PET-MAD-S 1.6 (machine-learned potential) run on Mg₂In₆N (space group Fm-3m, cubic) finished: softest optical mode frequency at q = 0 (negative if unstable) = -64.57 1/cm
r²SCAN run on LaCrSe₃ (space group Pnma, orthorhombic), (001) slab, Se termination above La finished: isotropic surface stress f (tensile positive) = 0.3 N/m